Computed values

Formula; Symmetry; Method; Result
Ti₂Ta; #191; r²SCAN; "electronic density of states N(EF) with SO coupling 0.79 per eV per atom; E_coh (SOC) 5.56 eV per atom"
PdPtZn₃; #63; r²SCAN; electronic density of states N(EF) with SO coupling 0.31 per eV per atom
Y3IrAg; Fmmm; r²SCAN; electronic density of states N(EF) with SO coupling 0.69 per eV per atom
Rh₃IrGe₄; #6; r²SCAN; electronic density of states N(EF) with SO coupling 0.47 per eV per atom
Mn₄GaSnC₂; #187; r²SCAN; electronic density of states N(EF) with SO coupling 0.45 per eV per atom
AgPt4Se8; F-43m; r²SCAN; electronic density of states N(EF) with SO coupling 0.44 per eV per atom
Y₃PdPtAgIn₃; #174; r²SCAN; electronic density of states N(EF) with SO coupling 0.49 per eV per atom
Mn2RhAu6; C2/m; r²SCAN; electronic density of states N(EF) with SO coupling 0.30 per eV per atom
ScWCr; #74; r²SCAN; "electronic density of states N(EF) with SO coupling 0.97 per eV per atom; E_coh (SOC) 4.84 eV per atom"
La₁₂Fe₆Sb; #204; r²SCAN; electronic density of states N(EF) with SO coupling 0.97 per eV per atom
Y₂CuAu; #38; r²SCAN; electronic density of states N(EF) with SO coupling 0.74 per eV per atom
Ba3AuSn3; C2/m; r²SCAN; electronic density of states N(EF) with SO coupling 0.40 per eV per atom
Hf4SnS8; R-3m; r²SCAN; electronic density of states N(EF) with SO coupling 0.35 per eV per atom
Tl₃Mn₂SbSe₆; #12; r2SCAN+rVV10; electronic density of states N(EF) with SO coupling 0.33 per eV per atom
Mg₂RhIrSn₄; #38; r²SCAN; electronic density of states N(EF) with SO coupling 0.30 per eV per atom
TaRhZn₂; #99; r²SCAN; "electronic density of states N(EF) with SO coupling 0.28 per eV per atom; E_coh (SOC) 4.22 eV per atom"
Ra₂CdOsO₆; #225; r²SCAN; electronic density of states N(EF) with SO coupling 0.43 per eV per atom
Mg₂Zr₂CuAgAu₂; #115; r²SCAN; electronic density of states N(EF) with SO coupling 0.43 per eV per atom
Ag₃SnTe₄; #121; r2SCAN+rVV10; electronic density of states N(EF) with SO coupling 0.49 per eV per atom
FeNi₁₂Sn₃; #123; r²SCAN; electronic density of states N(EF) with SO coupling 0.44 per eV per atom
MoRh₄Ir; #65; r²SCAN; electronic density of states N(EF) with SO coupling 0.78 per eV per atom
CsPtUO₆; #74; r²SCAN; electronic density of states N(EF) with SO coupling 0.29 per eV per atom
MgPt₂; #141; r²SCAN; "electronic density of states N(EF) with SO coupling 0.39 per eV per atom; E_coh (SOC) 4.69 eV per atom"
Pd₅Ag₂Sb; #139; r²SCAN; electronic density of states N(EF) with SO coupling 0.43 per eV per atom
InCr2V2Te8; Imm2; r2SCAN+rVV10; electronic density of states N(EF) with SO coupling 0.23 per eV per atom
Ni₃Sb₂Se₂; #12; r²SCAN; electronic density of states N(EF) with SO coupling 0.33 per eV per atom
La₂UZrN₄; #10; r²SCAN; electronic density of states N(EF) with SO coupling 0.34 per eV per atom
ScHf₃Fe₈; #160; r²SCAN; "electronic density of states N(EF) with SO coupling 0.49 per eV per atom; E_coh (SOC) 5.15 eV per atom"
MgPt3B; C2; r²SCAN; "electronic density of states N(EF) with SO coupling 0.27 per eV per atom; E_coh (SOC) 5.23 eV per atom"
UPtGa; #189; r²SCAN; electronic density of states N(EF) with SO coupling 0.67 per eV per atom
Sr₂Au₄In₅; #71; r²SCAN; electronic density of states N(EF) with SO coupling 0.36 per eV per atom
Nb12Sn3As; Pmmm; r²SCAN; electronic density of states N(EF) with SO coupling 1.20 per eV per atom